First-principles data

1. trigonal GaNiTeO6 (P-31c, No. 163): r2SCAN+U nickel electric field gradient (Vzz) 4.89 ×10²¹ V/m², η of the EFG at Ni 0.21, magnitude of the Ni quadrupole coupling constant 19.2 MHz, Ni NQR frequency ν_NQR (highest line) 9.65 MHz, gallium electric field gradient (Vzz) -3.58 ×10²¹ V/m², η of the EFG at Ga 0.87
2. tetragonal AuCsC2 (P4/mmm, No. 123): r²SCAN cesium electric field gradient (Vzz) 14.5 ×10²¹ V/m², η of the EFG at Cs 0.00, magnitude of the Cs quadrupole coupling constant 1.20 MHz, Cs NQR frequency ν_NQR (highest line) 0.258 MHz, η of the EFG at C 0.00